DFT results

ZnCd₄HgTe₂Se₄ (space group C2); r2SCAN+rVV10; conventional cell volume (24 atoms) 703.2 Å³